Calculated properties

[r2SCAN] Cd3Sc in No. 194: unit cell volume (8 atoms) = 168.5 Å³, volume per atom = 21.06 Å³
[PBEsol] beta-quartz GeO2 in No. 180: unit cell volume (Z = 3) = 147.8 Å³
[r2SCAN+rVV10] MoNi2Se5 in No. 12: unit cell volume = 596.8 Å³, number of formula units Z = 4
[PET-MAD-S 1.6 (machine-learned potential)] Cu2GePSb in P4mm: unit cell volume = 94.10 Å³, number of atoms in the cell = 5
[r2SCAN+rVV10] Ga2Li3O6Tl in No. 36: unit cell volume = 537.6 Å³, number of formula units Z = 4
[PET-OMat-S (machine-learned potential)] MgNi in P4/mmm: unit cell volume (Z = 1) = 27.98 Å³
[r2SCAN] CuLiS2 in No. 58: unit cell volume = 132.4 Å³, number of atoms in the cell = 8, volume per atom = 16.55 Å³
[PBE] As4BaCsNi4 in No. 123: unit cell volume = 219.4 Å³, number of formula units Z = 1